Calculated properties

Mn5Bi2O12 [R-3] by r2SCAN meta-GGA => unit cell volume (hexagonal axes, 57 atoms) 715.9 Å³, volume per atom 12.56 Å³
B2 CsI by DFT (PBE) => unit cell volume 101.5 Å³, number of atoms in the cell 2
SrCoO6Br [P312] by r2SCAN meta-GGA => volume of the unit cell 111.9 Å³, number of formula units Z 1, volume per atom 12.44 Å³
PtCo4WNb2 [Pmmm] by DFT (PBEsol) => volume of the unit cell 104.5 Å³, number of formula units Z 1
Ba2HFCl2 [P-4m2] by PET-MAD-S 1.6 (machine-learned potential) => volume of the unit cell 140.3 Å³, number of formula units Z 1
SrTa2O6 [C2/m] by r2SCAN-L => unit cell volume 266.1 Å³, number of formula units Z 2
Mn2Ti3Zr [P4/mmm] by DFT (PBEsol) => unit-cell volume 89.55 Å³, number of formula units Z 1
FeCuSr2O4 [P4/mmm] by r2SCAN+rVV10 => unit-cell volume 116.3 Å³, number of atoms in the cell 8
GaIn3PAs3 [Cm] by SevenNet-0 (machine-learned potential) => cell volume V 435.9 Å³, number of formula units Z 2
Ti4CoFeO8 [F-43m] by DFT (PBEsol) => cell volume V 583.0 Å³, number of formula units Z 4
PdFe [P-3m1] by r2SCAN meta-GGA => unit cell volume 164.5 Å³, number of atoms in the cell 12
Ba2Zn2OSe2F2 [I4/mmm] by DFT (PBEsol) => volume of the unit cell (Z = 2) 336.2 Å³